Computed values

h-BN (No. 194), (C_N–Vac_B) defect complex by HSE06 (remark: C_N–v_B(+2) can rearrange into a lower defect; C_N–v_B can rearrange into a lower defect; v_B can rearrange into a lower defect) -> binding energy of the complex (positive = bound) for Fermi energy at the valence band edge 7.50 eV
alpha-Al2O3 (No. 167), (Vac_O–H_i) defect complex by HSE06 (remark: the atom fills the vacancy) -> binding energy of the complex (positive = bound) for Fermi energy at mid-gap 3.43 eV
4H-SiC (No. 186), (Ti_Si–Vac_Si) defect complex by r²SCAN (remark: Ti_Si–v_Si(-4) may not be converged; Ti_Si–v_Si can rearrange into a lower defect; v_Si can rearrange into a lower defect) -> binding energy of the complex (positive = bound) for (Ti_Si-Vac_Si)′′′′ from Ti_Si′ + Vac_Si′′′ 0.57 eV
ZrHfO4 (No. 7), (Al_Hf–Ti_Hf) defect complex, chemically ordered alloy by HSE06 (remark: Al_Hf–Ti_Hf(+1) can rearrange into a lower defect; Al_Hf–Ti_Hf can rearrange into a lower defect; the host may rearrange around Al_Hf–Ti_Hf(+1); the host may rearrange around Al_Hf(+1); the host may rearrange around Ti_Hf(+2)) -> binding energy of the complex (positive = bound) for Fermi level at the host's own trapped hole's level 0.07 eV